Simulation summary

compound	symmetry	functional	result
C16H16N4O	P-1, #2	r2SCAN+rVV10	average volume of carbon atoms by Bader partitioning 10.1 Å³; average volume of hydrogen atoms by Bader partitioning 5.6 Å³; average volume of oxygen atoms by Bader partitioning 16.7 Å³; average volume of nitrogen atoms by Bader partitioning 13.4 Å³
C15H19BBr2Fe	P-1, #2	r2SCAN+rVV10	average volume of iron atoms by Bader partitioning 10.1 Å³; average volume of boron atoms by Bader partitioning 3.9 Å³; average volume of carbon atoms by Bader partitioning 9.9 Å³; average volume of hydrogen atoms by Bader partitioning 6.8 Å³; average volume of bromine atoms by Bader partitioning 37.3 Å³
URuB4	Cmmm, #65	r2SCAN	average volume of uranium atoms by Bader partitioning 16.6 Å³; average volume of ruthenium atoms by Bader partitioning 13.4 Å³; average volume of boron atoms by Bader partitioning 7.8 Å³
Ni5GaP	P4/mmm, #123	r2SCAN	average volume of nickel atoms by Bader partitioning 11.0 Å³; average volume of gallium atoms by Bader partitioning 11.2 Å³; average volume of phosphorus atoms by Bader partitioning 12.4 Å³
C12H16Cl4CuN2	C2/c, #15	r2SCAN+rVV10	average volume of nitrogen atoms by Bader partitioning 13.1 Å³; average volume of hydrogen atoms by Bader partitioning 5.7 Å³; average volume of copper atoms by Bader partitioning 12.8 Å³; average volume of carbon atoms by Bader partitioning 10.3 Å³; average volume of chlorine atoms by Bader partitioning 32.5 Å³
margarite (CaAl4Si2O10(OH)2)	-	r2SCAN	average volume of calcium atoms by Bader partitioning 12.4 Å³; average volume of aluminum atoms by Bader partitioning 3.3 Å³; average volume of hydrogen atoms by Bader partitioning 2.3 Å³; average volume of silicon atoms by Bader partitioning 2.8 Å³; average volume of oxygen atoms by Bader partitioning 14.9 Å³
HoNiSb2	P4/nmm, #129	r2SCAN	average volume of holmium atoms by Bader partitioning 16.7 Å³; average volume of nickel atoms by Bader partitioning 14.3 Å³; average volume of antimony atoms by Bader partitioning 28.2 Å³
TiMo3Ga2C2	P3m1, #156	r2SCAN	average volume of titanium atoms by Bader partitioning 9.5 Å³; average volume of molybdenum atoms by Bader partitioning 13.9 Å³; average volume of gallium atoms by Bader partitioning 17.4 Å³; average volume of carbon atoms by Bader partitioning 10.0 Å³
ScRh2PdB	P4/mmm, #123	r2SCAN	average volume of scandium atoms by Bader partitioning 10.5 Å³; average volume of rhodium atoms by Bader partitioning 17.9 Å³; average volume of palladium atoms by Bader partitioning 17.3 Å³; average volume of boron atoms by Bader partitioning 6.1 Å³
Rb2LaUSe4	P2/m, #10	r2SCAN+rVV10	average volume of rubidium atoms by Bader partitioning 28.9 Å³; average volume of lanthanum atoms by Bader partitioning 22.4 Å³; average volume of uranium atoms by Bader partitioning 23.3 Å³; average volume of selenium atoms by Bader partitioning 39.9 Å³
BaPdZn3	Cmcm, #63	r2SCAN	average volume of barium atoms by Bader partitioning 26.4 Å³; average volume of palladium atoms by Bader partitioning 21.0 Å³; average volume of zinc atoms by Bader partitioning 19.3 Å³
Gd2Pd2Pb	P4/mbm	r2SCAN	average volume of gadolinium atoms by Bader partitioning 17.9 Å³; average volume of palladium atoms by Bader partitioning 24.0 Å³; average volume of lead atoms by Bader partitioning 30.7 Å³
Fe31Si12	P321	r2SCAN	average volume of iron atoms by Bader partitioning 11.0 Å³; average volume of silicon atoms by Bader partitioning 13.3 Å³
YInI6	C2, #5	r2SCAN+rVV10	average volume of yttrium atoms by Bader partitioning 15.8 Å³; average volume of indium atoms by Bader partitioning 17.6 Å³; average volume of iodine atoms by Bader partitioning 48.7 Å³
MgP4O11	Cmce, #64	r2SCAN	average volume of magnesium atoms by Bader partitioning 4.7 Å³; average volume of phosphorus atoms by Bader partitioning 2.9 Å³; average volume of oxygen atoms by Bader partitioning 16.9 Å³
Y3RhAg2In3	P-62m, #189	r2SCAN	average volume of yttrium atoms by Bader partitioning 16.6 Å³; average volume of rhodium atoms by Bader partitioning 23.1 Å³; average volume of silver atoms by Bader partitioning 27.8 Å³; average volume of indium atoms by Bader partitioning 24.6 Å³
TiS2Cl2	C2/m, #12	r2SCAN+rVV10	average volume of titanium atoms by Bader partitioning 8.7 Å³; average volume of sulfur atoms by Bader partitioning 23.4 Å³; average volume of chlorine atoms by Bader partitioning 25.3 Å³
AuCu3-type PuPt3	-	r2SCAN	average volume of plutonium atoms by Bader partitioning 16.3 Å³; average volume of platinum atoms by Bader partitioning 18.2 Å³
NdC6N9	Cmcm	r2SCAN	average volume of neodymium atoms by Bader partitioning 16.5 Å³; average volume of carbon atoms by Bader partitioning 7.2 Å³; average volume of nitrogen atoms by Bader partitioning 18.3 Å³
La2IrPdAu	P4/nmm	r2SCAN	average volume of lanthanum atoms by Bader partitioning 21.7 Å³; average volume of iridium atoms by Bader partitioning 32.8 Å³; average volume of palladium atoms by Bader partitioning 18.7 Å³; average volume of gold atoms by Bader partitioning 26.4 Å³
NaTlIn2I8	I-4m2	r2SCAN+rVV10	average volume of sodium atoms by Bader partitioning 11.7 Å³; average volume of thallium atoms by Bader partitioning 31.3 Å³; average volume of indium atoms by Bader partitioning 21.8 Å³; average volume of iodine atoms by Bader partitioning 54.4 Å³
Sn2Mo15S19	P6_3/m, #176	r2SCAN	average volume of tin atoms by Bader partitioning 26.8 Å³; average volume of molybdenum atoms by Bader partitioning 13.3 Å³; average volume of sulfur atoms by Bader partitioning 24.1 Å³
La8PtGa2	C2/m, #12	r2SCAN	average volume of lanthanum atoms by Bader partitioning 29.5 Å³; average volume of platinum atoms by Bader partitioning 35.2 Å³; average volume of gallium atoms by Bader partitioning 33.4 Å³
NaLiRhF5	C2/c, #15	r2SCAN	average volume of sodium atoms by Bader partitioning 8.9 Å³; average volume of lithium atoms by Bader partitioning 2.9 Å³; average volume of rhodium atoms by Bader partitioning 12.0 Å³; average volume of fluorine atoms by Bader partitioning 14.9 Å³
SrPd2Ge	Pmmn, #59	r2SCAN	average volume of strontium atoms by Bader partitioning 20.1 Å³; average volume of palladium atoms by Bader partitioning 23.1 Å³; average volume of germanium atoms by Bader partitioning 21.2 Å³
Ca2MnNi2	C2/m	r2SCAN	average volume of calcium atoms by Bader partitioning 14.7 Å³; average volume of manganese atoms by Bader partitioning 21.8 Å³; average volume of nickel atoms by Bader partitioning 23.7 Å³
Ca3ScTa3N8	R-3m, #166	r2SCAN	average volume of calcium atoms by Bader partitioning 11.8 Å³; average volume of scandium atoms by Bader partitioning 8.2 Å³; average volume of tantalum atoms by Bader partitioning 10.0 Å³; average volume of nitrogen atoms by Bader partitioning 14.8 Å³
B2 YTl	-	r2SCAN	average volume of yttrium atoms by Bader partitioning 18.5 Å³; average volume of thallium atoms by Bader partitioning 35.5 Å³
Cu2AlGeS4	I-42m, #121	r2SCAN	average volume of copper atoms by Bader partitioning 13.8 Å³; average volume of aluminum atoms by Bader partitioning 5.4 Å³; average volume of germanium atoms by Bader partitioning 17.4 Å³; average volume of sulfur atoms by Bader partitioning 26.0 Å³
InHfNbO6	P-31c	r2SCAN	average volume of indium atoms by Bader partitioning 12.0 Å³; average volume of hafnium atoms by Bader partitioning 9.9 Å³; average volume of niobium atoms by Bader partitioning 8.9 Å³; average volume of oxygen atoms by Bader partitioning 13.4 Å³
Th3Si2	P4/mbm, #127	r2SCAN	average volume of thorium atoms by Bader partitioning 26.7 Å³; average volume of silicon atoms by Bader partitioning 24.2 Å³
Zr8MnGa2	Immm, #71	r2SCAN	average volume of zirconium atoms by Bader partitioning 19.1 Å³; average volume of manganese atoms by Bader partitioning 21.8 Å³; average volume of gallium atoms by Bader partitioning 25.0 Å³